DFT results

1. La4Ti5O2S12 (Amm2): r2SCAN meta-GGA cell volume V 1817 Å³, number of atoms in the cell 92
2. In2GaSe3 (C2/m): PET-OMat-S+D3(BJ) (machine-learned potential) cell volume V (24 atoms) 659.4 Å³